| compound | space group | case | method | remark | result |
|---|---|---|---|---|---|
| Ca3Fe2Si3O12 | Ia-3d | - | r²SCANh | in its own antiferromagnetic order | net spin moment 0.00 μ_B/atom |
| MgN2Zr | R-3m | hydrogen at an interstitial site | HSE | - | (0/1+) defect level above the top of the valence band 2.04 eV; (0/1+) defect level below the bottom of the conduction band 0.00 eV |
| IRb2Sb2Zn2 | I4/mmm | - | r²SCAN | - | net spin moment 0.00 μ_B/atom |
| AuSnYb | Imm2 | - | r²SCAN | - | real part of the dielectric constant at a wavelength of 633 nm 2.6; imaginary dielectric function ε2(633 nm) 20 |
| m-O2Zr | - | substitutional gallium on the zirconium site neighboring substitutional strontium on the zirconium site | HSE | the host may rearrange around Ga_Zr–Sr_Zr(-1); the host may rearrange around Sr_Zr(0) | pair binding energy (Ga_Zr′ + Sr_Zr× ⇌ (Ga_Zr-Sr_Zr)′, positive if bound) 1.44 eV |
| Ba3Bi2 | I-42d | - | r²SCAN+rVV10 | - | B0 24 GPa |
| wurtzite BeO | - | substitutional boron on the beryllium site neighboring a missing beryllium atom | HSE | some electrons of B_Be–v_Be(-5) may be the host's own; B_Be–v_Be(-5) may not be converged; B_Be(-4) can rearrange into a lower defect; B_Be(-4) may not be converged | pair binding energy (EF at the CBM, positive if bound) -2.84 eV |
| Ir3Nb3Rh2 | Pmmm | - | r²SCAN | - | formation energy from the elements -0.57 eV per atom |